DFT results

crystal & symmetry & theory & result \\
\hline
LaAu₆In₂ & Immm & r²SCAN & unit cell volume 398.0 Å³; number of atoms in the cell 18 \\
CoMn₂S₃ & I-42d & r2SCAN+U+rVV10 & volume of the unit cell 1002 Å³; number of formula units Z 8 \\
Sr₂Pd & I4/mmm & GGA-PBEsol & volume of the conventional unit cell 197.9 Å³; number of atoms in the cell 6; volume per atom 32.98 Å³ \\
Si₂Ge₃C & Cm & LDA & unit-cell volume (12 atoms) 206.4 Å³ \\
Ni & Fm-3m & GGA-PBEsol & cell volume (4 atoms) 41.49 Å³ \\
TiTaCu₂ & Fm-3m & MACE-MPA-0 (machine-learned potential) & conventional cell volume 233.6 Å³; number of formula units Z 4; volume per atom 14.60 Å³ \\
CsAgS3 & C2/c & MACE-MPA-0 (machine-learned potential) & unit cell volume 613.4 Å³; number of formula units Z 4 \\
Ni₄Cu₃Al & I4/mmm & r²SCAN & unit cell volume (16 atoms) 176.8 Å³ \\